1. Mg4HfTiSe8 in P2221: DFT (r2SCAN) unit cell volume 675.1 Å³, number of formula units Z 2, volume per atom 24.11 Å³
2. hexagonal lanthanum(III) oxide in #164: hybrid DFT (HSE06) unit cell volume 81.65 Å³, number of atoms in the cell 5
3. monoclinic niobium tungsten oxide (Nb2WO8) in #8: DFT-PBEsol volume of the conventional unit cell (22 atoms) 307.7 Å³, volume per atom 13.99 Å³
4. cubic GeSnO3 in #221: PET-OMat-S (machine-learned potential) unit-cell volume (5 atoms) 66.82 Å³
5. monoclinic Ca-Ag-Zn compound Ca2AgZn in #11: DFT (r2SCAN) volume of the conventional unit cell 212.5 Å³, number of formula units Z 2, volume per atom 26.56 Å³
6. rhombohedral palladium silver hydride (PdAgH2) in #166: DFT (r2SCAN) cell volume (hexagonal axes, 12 atoms) 121.4 Å³
7. TiTcSn4 in I422: DFT (r2SCAN) unit cell volume 248.4 Å³, number of formula units Z 2
8. monoclinic CsSrAsO3 in #14: DFT (r2SCAN) unit cell volume (24 atoms) 516.2 Å³
9. rhombohedral Sc-Rh-In compound Sc2Rh3In2 in #166: N12 cell volume V (hexagonal axes, 21 atoms) 377.2 Å³, volume per atom 17.96 Å³
10. tetragonal Ni-Pd-Pt-Pb compound Ni3PdPt4Pb4 in #107: DFT (r2SCAN) volume of the unit cell (24 atoms) 426.1 Å³
11. tetragonal Hf-Os-Co compound Hf5Os4Co in #123: SevenNet-l3i5 (machine-learned potential) unit cell volume 170.3 Å³, number of atoms in the cell 10, volume per atom 17.03 Å³
12. KTlS in P21/m: PET-OMat-S+D3(BJ) (machine-learned potential) unit cell volume (6 atoms) 185.5 Å³